First-principles data

[PET-OMat-S (machine-learned potential)] NaCl-type tin arsenide, (110)-oriented surface, film thickness 8.1 Å: surface energy σ = 0.35 J m-2
[r2SCAN shifted to the HSE06 gap] Ba4CdRu3O12 [C2/m]: nb(589 nm) = 2.45, RI at 589 nm (vibration direction 3° from a) = 2.45, n(589 nm) nearly ⊥ ab = 3.72
[PET-OMAD-S+D3(BJ) (machine-learned potential)] ordered SiSe0.5S1.5 [No. 5]: heat of formation = -0.67 eV atom⁻¹
[r2SCAN+rVV10] La8As4PSe3 [No. 166]: DOS at the Fermi level = 0.35 per eV per atom